First-principles data

According to HSE06 hybrid DFT, iridarsenite (IrAs2) has a unit cell volume (Z = 4) of 208.3 Å³.

At the r2SCAN meta-GGA level, monoclinic Nb5 Ta6 (space group C2/m) shows a unit cell volume of 397.0 Å³ and a number of formula units Z of 2.

According to DFT (PBEsol), rhombohedral Ga3 O6 Ti1 (space group R3) has a unit cell volume (hexagonal axes) of 300.3 Å³ and a number of atoms in the cell of 30.

According to r2SCANh, tetragonal Cu1 O24 Sn8 Sr7 (space group P4mm) has a unit cell volume of 527.2 Å³ and a number of formula units Z of 1.

At the DFT-LDA level, M-type LuTaO4 shows a cell volume (Z = 4) of 272.1 Å³.

According to SevenNet-l3i5+D3(BJ) (machine-learned potential), LiNbO3-type ZnSnO3 (space group R3c) has a volume of the unit cell (hexagonal axes, 30 atoms) of 345.7 Å³ and a volume per atom of 11.52 Å³.

According to rVV10, tetragonal Bi3 O2 S3 (space group I4/mmm) has a unit cell volume of 690.4 Å³ and a number of atoms in the cell of 32.

According to DFT (PBEsol), tetragonal Co4 Cr1 Ga3 (space group P4/mmm) has a unit cell volume of 91.09 Å³ and a number of atoms in the cell of 8.